Simulation summary

Q: What does r²SCAN give for CuAg8Zn2 (C2/m)?
A: The colour CIELAB (L*) is 95, the colour CIELAB (a*) is -2, the colour CIELAB (b*) is 16 and the colour CIELAB (C*) is 16.

Task: estimate the r2SCAN+U result for YCrF6 (Fm-3m).
Answer: mean spins with what they induce (Cr) 3 μB

Task: estimate the r²SCAN result for Fe3PtSb8 (P2/m).
Answer: states at the Fermi level 0.22 per eV per atom

Q: What does r²SCAN give for AgRu(SO4)2 (C2/m) (remark: without LO-TO splitting)?
A: The highest zone-center phonon is 1278 cm-1.

Q: What does r2SCAN+rVV10 with HSE06 band edges give for Br on S's site in AgBiP2S6 (P-1) (site 2i at 0.18 0.82 0.08, in the growth that favours it most)?
A: The formation energy with Fermi level in mid gap is 0.79 eV.

Task: estimate the r²SCAN result for Sc4CuC2S (P-6m2).
Answer: width of hyperbolic range 0.00 eV and mean interband ε2 from 800 to 2500 nm 8.9

Task: estimate the SCAN+rVV10 result for Cs3Ag2Cl3IBr (I-4m2) (remark: doubtful: it includes the strain energy of another functional's geometry).
Answer: formation energy -1.5 eV/atom

Task: estimate the r²SCAN result for CaMg2Al2N4 (Cm).
Answer: nearest neighbours (Al–N) 1.87 Å, nearest neighbours (Mg–N) 2.02 Å and nearest neighbours (Ca–N) 2.55 Å

Q: What does r²SCAN give for Ca2RhSnGe (C2/m)?
A: The interband ε2 (0.5 eV) is 43, the interband ε2 (0.75 eV) is 30, the interband ε2 (1 eV) is 25, the interband ε2 (1.25 eV) is 17, the interband ε2 (1.5 eV) is 16 and the interband ε2 (2 eV) is 12.

Q: What does r²SCAN give for CrPt2Cu (Pmmm)?
A: The magnetic moment is 0.0 μB/atom.

Q: What does r²SCAN give for RaCO3 (radium carbonate) (Pnma)?
A: The electron effective mass is 0.85 m_e.

Q: What does r2SCAN+SOC give for a (11-20)-oriented surface of WB2 (tungsten diboride) (R-3m) (7.5 Å thin film)?
A: The density of states within about 0.2 eV of the Fermi level is 0.420 states/eV per atom.

Task: estimate the HSE06 + spin-orbit coupling result for p-type carriers in C6H12Li2O12S2 (P-1) (remark: The holes are so heavy that they may hop rather than move in bands, which the calculation assumes).
Answer: Seebeck coefficient at 900 K (doping 1e+18 per cm³) 760 μV/K, Seebeck coefficient at 900 K (doping 1e+19 per cm³) 561 μV/K, Seebeck coefficient at 900 K (doping 1e+20 per cm³) 362 μV/K and Seebeck coefficient at 900 K (doping 1e+21 per cm³) 151 μV/K

Q: What does r²SCAN give for ScMnRu (Imma)?
A: The unscreened plasma energy of free electrons is 3.74 eV, the least unscreened plasma energy over polarisations is 3.06 eV, the lowest plasmon is 9.18 eV, the plasmonic quality −ε1/ε2 at 633 nm is 0.04, the sunlight absorbed by an opaque piece is 39 % and the daylight through a 10 nm film is 19 %.

Task: estimate the r²SCAN result for Ti10Ge3Sb3 (P-62m).
Answer: volume 17 Å³/atom

Q: What does r²SCAN give for Sc3Mg12Ag (P4/mmm)?
A: The computed band gap is 0.0 eV.

Q: What does r2SCAN+rVV10 give for K4Tl3Cl8 (C2/m)?
A: The plasma frequency is 1.66 eV, the rms Fermi velocity is 2.33 ×10⁵ m/s, the resistivity times mean free path is 63.3 ×10⁻¹⁶ Ω m², the lowest plasma frequency is 1.25 eV, the highest plasma frequency is 1.93 eV and the resistivity times mean free path along best axis is 45.9 ×10⁻¹⁶ Ω m².

Q: What does r2SCAN+rVV10 with HSE06 band edges give for antisite Al on the In sublattice in InAlAs2 (R3m) (growth conditions giving the lowest defect formation energy)?
A: The formation energy with Fermi level in mid gap is -0.10 eV.

Task: estimate the r²SCAN result for Ti2GeSi (P21/m).
Answer: bulk modulus 145 GPa

Task: estimate the r2SCAN+rVV10 result for AuGaBi3 (Ima2).
Answer: reflectance (450 nm) 67 %, reflectance (550 nm) 72 %, reflectance (633 nm) 75 % and reflectance (650 nm) 75 %

Task: estimate the r2SCAN + spin-orbit coupling result for Mg4CdS5 (P3m1).
Answer: r2SCAN gap with the coupling 2.68 eV

Q: What does r2SCAN+rVV10 give for Li3PuBr8 (C2/m)?
A: The formation energy is -1.4 eV/atom.

Task: estimate the r²SCAN result for BaSnV2O8 (P-3).
Answer: gap slope with pressure -15.8 meV/GPa, computed gap slope with log volume 0.40 eV, computed least direct gap slope with log volume -1.48 eV and hydrostatic bulk modulus 25.3 GPa

Q: What does HSE06 + spin-orbit coupling give for p-type carriers in langasite-type BNGS?
A: The Seebeck coefficient at 600 K (doping 1e+18 per cm³) is 770 μV/K, the Seebeck coefficient at 600 K (doping 1e+19 per cm³) is 572 μV/K, the Seebeck coefficient at 600 K (doping 1e+20 per cm³) is 374 μV/K and the Seebeck coefficient at 600 K (doping 1e+21 per cm³) is 178 μV/K.